## GaInAg (Fmmm, orthorhombic)
r²SCAN results
unit cell volume (24 atoms): 488.9 Å³